Calculations on WNbMo2 (Fm-3m, #225) (at the lattice parameters of TaNbMo2) with r²SCAN yield an electrons' mean free path at 300 K of 15.52 nm.